Calculated properties

A substitutionally disordered alloy of InN0.979As0.021 [#186] was studied in HSE06, where its calculated fundamental gap including spin–orbit effects equals 0.54 eV, its calculated band gap bowing parameter equals 6.01 eV and its band gap bowing with SOC equals 6.67 eV.
A random alloy of AgGaTeS [I-42d] was studied in HSE06, where its calculated fundamental gap including spin–orbit effects equals 1.37 eV, its calculated band gap bowing parameter equals 1.27 eV and its band gap bowing with SOC equals 1.20 eV.